{"formula": "SrCoS₂", "sg": "P4/nmm", "xc": "PBEsol", "cell volume [Å³]": 148.9, "number of formula units Z": 2}
{"formula": "Ca2YSbO6", "sg": "R-3", "xc": "r²SCAN", "unit cell volume (hexagonal axes, 30 atoms) [Å³]": 401.7}
{"formula": "NbV₂C₂", "sg": "R-3m", "xc": "PBEsol", "unit cell volume (hexagonal axes) [Å³]": 163.6, "number of formula units Z": 3}
{"formula": "TiZrO₄", "sg": "P2₁/m", "xc": "PBE", "unit cell volume [Å³]": 133.3, "number of formula units Z": 2, "volume per atom [Å³]": 11.11}
{"formula": "AgSbO₂", "sg": "C2/m", "xc": "PBEsol", "conventional cell volume [Å³]": 267.8, "number of atoms in the cell": 16}
{"formula": "Y₂Cr₂O₇ pyrochlore", "xc": "r²SCAN", "cell volume V (Z = 8) [Å³]": 978.6}
{"formula": "Co₃Sn₂S₂", "sg": "R-3m", "xc": "revPBE", "cell volume V (hexagonal axes) [Å³]": 338.3, "number of formula units Z": 3}
{"formula": "RuMnCoSi", "sg": "F-43m", "xc": "MACE-MPA-0 (machine-learned potential)", "conventional cell volume (Z = 4) [Å³]": 195.2, "volume per atom [Å³]": 12.20}
{"formula": "ZrWS₄", "sg": "Cm", "xc": "rVV10", "unit cell volume [Å³]": 244.6, "number of atoms in the cell": 12}
{"formula": "CsAuHgTe₂", "sg": "Cmme", "xc": "PBEsol", "volume of the conventional unit cell (20 atoms) [Å³]": 718.2}
{"formula": "C₉H₁₂BIO₅", "sg": "P-1", "xc": "r2SCAN+rVV10", "volume of the unit cell (Z = 2) [Å³]": 551.0}
{"formula": "CdCl2-type cadmium(II) bromide", "xc": "HSE06+D3", "unit cell volume (hexagonal axes) [Å³]": 255.6, "number of atoms in the cell": 9}
{"formula": "B20 iron germanide", "sg": "P2₁3", "xc": "OFR2", "cell volume (Z = 4) [Å³]": 97.76}
{"formula": "In₄NP₂Bi", "sg": "Pmm2", "xc": "HSE06", "conventional cell volume [Å³]": 202.4, "number of formula units Z": 1, "volume per atom [Å³]": 25.30}
{"formula": "HfPt₂Te₆", "sg": "R-3", "xc": "optB86b-vdW", "cell volume V (hexagonal axes, Z = 3) [Å³]": 756.2}
{"formula": "Ba₄SeS₃I₄", "sg": "C2", "xc": "HSE06", "unit cell volume (Z = 2) [Å³]": 915.8}